{"compound": "YGeBi", "space_group": "Cmcm", "method": "r²SCAN+rVV10", "electric field gradient (EFG) V_zz at yttrium nuclei [×10²¹ V/m²]": -1.84, "electric field gradient asymmetry η at the yttrium nucleus": 0.13, "electric field gradient (EFG) V_zz at germanium nuclei [×10²¹ V/m²]": -9.37, "electric field gradient asymmetry η at the germanium nucleus": 0.14, "magnitude of the Ge quadrupole coupling constant [MHz]": 44.4, "maximum germanium nuclear quadrupole resonance (NQR) frequency [MHz]": 7.39}
{"compound": "Ni10Ga3Al3", "space_group": "Pm", "method": "r2SCAN", "electronic density of states at the Fermi level N(E_F) [per eV per atom]": 0.47}
{"compound": "TiAu2In", "space_group": "P4/mmm", "method": "HSE06", "minimum optical phonon frequency ω_min at the Γ point (imaginary modes negative) [cm-1]": 59.64}
{"compound": "Ba2Ca2P2Se", "space_group": "I4/mmm", "method": "r²SCAN+rVV10", "shortest Ca–Se bond length [Å]": 2.60, "shortest Ba–Se bond length [Å]": 3.13, "shortest Ba–P bond length [Å]": 3.21}